First-principles data

Cu2ZrP2 (P-3m1) by PBEsol -> total spin moment 0.00 μB per formula unit
AlInRb2F6 (Cm) by r²SCAN+rVV10 -> total spin moment 0.00 μB per formula unit
IrCoNa2S4 (P2/m) by r²SCAN+rVV10 -> total spin moment 0.00 μB per formula unit
Mn3Pt5 (P2/m) by PBEsol -> total spin moment 0.00 μB per formula unit